Crystal; Symmetry; Functional; Result
TaNbN2; Pmma; SCAN; "volume of the conventional unit cell 85.39 Å³; number of atoms in the cell 8; volume per atom 10.67 Å³"
AlIn₂Se₄; I4̄, no. 82; DFT-r2SCAN; "volume of the conventional unit cell 410.6 Å³; number of atoms in the cell 14; volume per atom 29.33 Å³"
ZrNaKCl₆; P3̄1c, no. 163; r2SCAN+rVV10; volume of the conventional unit cell (18 atoms) 522.0 Å³
In4Ga3As3Sb4; Cm; DFT-PBEsol; volume of the conventional unit cell (28 atoms) 817.0 Å³
Mo2CoB2; Immm; DFT-r2SCAN; volume of the conventional unit cell (10 atoms) 101.4 Å³
PbCsBrCl₂; P4/mmm, no. 123; DFT-PBEsol; volume of the conventional unit cell (5 atoms) 184.9 Å³
NbMo2WSe8; Pmm2; GFN1-xTB (tight binding); volume of the conventional unit cell (Z = 1) 226.9 Å³
ZrPI; P3m1, no. 156; vdW-DF2; volume of the conventional unit cell (Z = 1) 93.85 Å³